First-principles data

Calculations on Gd2Cu(SO4)2(TeO3)2 [P-1] with HSE06 yield an electronic permittivity of 3.32, a refractive index of 1.82, a birefringence of 0.115, a reflectance below the gap of 0.085 and an electronic polarisability of 29.8 Å³ per formula unit.
Calculations on Na2NiO4Ti [Pbcm] with HSE06, on the structure from r²SCAN+U yield an electronic permittivity of 3.83.
Calculations on O8RhRuSr2 [P1] with HSE06 yield an electronic permittivity of 6.10, a refractive index of 2.47, a birefringence of 1.257, a reflectance below the gap of 0.179 and an electronic polarisability of 26.1 Å³ per formula unit.
With r²SCAN and HSE06, we obtain for Ca2SnMoO6 [P21/c] an electronic permittivity of 4.39, an ionic permittivity of 14.5, a refractive index of 2.09, a birefringence of 0.020, a reflectance below the gap of 0.125 and an electronic polarisability of 15.4 Å³ per formula unit.
With r2SCAN, we obtain for B2CaO8Si2 [P-1] an electronic permittivity of 3.19, an ionic permittivity of 12.7, a refractive index of 1.79, a birefringence of 0.014, a reflectance below the gap of 0.080 and an electronic polarisability of 10.9 Å³ per formula unit. When B2CaO8Si2 (danburite) is measured, the refractive index is 1.63 (at 589 nm, mean index). When B2CaO8Si2 (danburite, Pnma) is measured, the size of the birefringence is 0.006 (single crystal, at 589 nm, approximate, yellow natural gem).
Calculations on Au2B2SSe3 [C2] with r2SCAN (remark: has imaginary modes) yield an electronic permittivity of 10.4, a refractive index of 3.22, a birefringence of 0.230, a reflectance below the gap of 0.277, an electronic polarisability of 26.2 Å³ per formula unit and a highest polar longitudinal frequency of 606 cm-1.
With HSE06, we obtain for Gd2O7Ti2 [Cmc21] an electronic permittivity of 4.58, a refractive index of 2.14, a birefringence of 0.030, a reflectance below the gap of 0.132 and an electronic polarisability of 17.2 Å³ per formula unit. In experiments on Gd2O7Ti2 (Fd-3m), the refractive index is 2.34 (film, approximate).
With HSE06, we obtain for BiIn2Se4 [P4/nnc] an electronic permittivity of 7.66, a refractive index of 2.77, a birefringence of 0.042, a reflectance below the gap of 0.220 and an electronic polarisability of 34.4 Å³ per formula unit.